Simulation summary

Formula; Space group; Method; Result
VAu4; I4/m; DFT (PBEsol); "current weighted mean free path at 300 K 4.5 nm; size of the currents spin polarisation 0.0 %"
Pt5Co; P4/mmm, #123; DFT (PBEsol); "current weighted mean free path at 300 K 6.8 nm; currents spin polarisation towards the majority 27 %"
NiCrAs; P-62m, #189; DFT (PBEsol); "current weighted mean free path at 300 K 4.8 nm; currents spin polarisation towards the majority -35 %"